Computed values

Formula & Symmetry & Method & Result \\
\hline
double perovskite MnCoNd2O6 & - & r²SCAN+U & one-dimensional r.m.s. amplitude of vibration of neodymium atoms at 0 K 0.032 angstrom; one-dimensional r.m.s. amplitude of vibration of cobalt atoms at 0 K 0.037 angstrom; one-dimensional r.m.s. amplitude of vibration of manganese atoms at 0 K 0.034 angstrom; one-dimensional r.m.s. amplitude of vibration of oxygen atoms at 0 K 0.055 angstrom \\
Sr4SnTe5 & I4 & r²SCAN+rVV10 & one-dimensional r.m.s. amplitude of vibration of strontium atoms at 0 K 0.046 angstrom; one-dimensional r.m.s. amplitude of vibration of tin atoms at 0 K 0.048 angstrom; one-dimensional r.m.s. amplitude of vibration of tellurium atoms at 0 K 0.042 angstrom \\
monoclinic RhSbSe4 & C2/m & r²SCAN+rVV10 & one-dimensional r.m.s. amplitude of vibration of rhodium atoms at 0 K 0.033 angstrom; one-dimensional r.m.s. amplitude of vibration of antimony atoms at 0 K 0.036 angstrom; one-dimensional r.m.s. amplitude of vibration of selenium atoms at 0 K 0.040 angstrom \\
orthorhombic WGe2 & Pnma & r2SCAN meta-GGA & one-dimensional r.m.s. amplitude of vibration of tungsten atoms at 0 K 0.025 angstrom; one-dimensional r.m.s. amplitude of vibration of germanium atoms at 0 K 0.036 angstrom \\
rhombohedral SmRbTe2 & R-3m & r²SCAN+rVV10 & one-dimensional r.m.s. amplitude of vibration of rubidium atoms at 0 K 0.053 angstrom; one-dimensional r.m.s. amplitude of vibration of samarium atoms at 0 K 0.039 angstrom; one-dimensional r.m.s. amplitude of vibration of tellurium atoms at 0 K 0.041 angstrom \\
triclinic Ba3Si2B6O16 & P-1 & r2SCAN meta-GGA & one-dimensional r.m.s. amplitude of vibration of barium atoms at 0 K 0.037 angstrom; one-dimensional r.m.s. amplitude of vibration of silicon atoms at 0 K 0.040 angstrom; one-dimensional r.m.s. amplitude of vibration of boron atoms at 0 K 0.051 angstrom; one-dimensional r.m.s. amplitude of vibration of oxygen atoms at 0 K 0.056 angstrom \\
rhombohedral In2ScFeO6 & R3 & r²SCAN+U & one-dimensional r.m.s. amplitude of vibration of iron atoms at 0 K 0.038 angstrom; one-dimensional r.m.s. amplitude of vibration of scandium atoms at 0 K 0.040 angstrom; one-dimensional r.m.s. amplitude of vibration of indium atoms at 0 K 0.033 angstrom; one-dimensional r.m.s. amplitude of vibration of oxygen atoms at 0 K 0.054 angstrom \\
rhombohedral CsBO2 & R-3c & r2SCAN meta-GGA & one-dimensional r.m.s. amplitude of vibration of cesium atoms at 0 K 0.050 angstrom; one-dimensional r.m.s. amplitude of vibration of boron atoms at 0 K 0.063 angstrom; one-dimensional r.m.s. amplitude of vibration of oxygen atoms at 0 K 0.072 angstrom \\